formula, space group, method, result
NiV2O6, P-1, r2SCAN+U, E_above_hull 0.0 meV/atom; ρ_calc 4.36 g/cm3
Li4SrCu3F12, Im-3, r2SCAN meta-GGA, E_above_hull 0.0 meV/atom; cohesive energy of the solid 4.27 eV atom⁻¹; ρ_calc 4.36 g/cm3